Calculated properties

r²SCAN+U run on CaVSi2O7 in C2 finished: number of electrons in occupied 3d states per V atom = 2.9, centroid of the occupied V 3d PDOS (E_VBM = 0) = -3.43 eV, number of electrons in occupied 3p states per Si atom = 0.9, centroid of the occupied Si 3p PDOS (E_VBM = 0) = -5.23 eV, number of electrons in occupied 2p states per O atom = 5.1, centroid of the occupied O 2p PDOS (E_VBM = 0) = -3.60 eV
DFT (r2SCAN) run on half-Heusler MgNiBi finished: number of electrons in occupied 3d states per Ni atom = 9.1, occupied Ni 3d band centre relative to E_F = -1.54 eV, number of electrons in occupied 6s states per Bi atom = 1.8, occupied Bi 6s band centre relative to E_F = -11.38 eV, number of electrons in occupied 6p states per Bi atom = 4.1, occupied Bi 6p band centre relative to E_F = -3.24 eV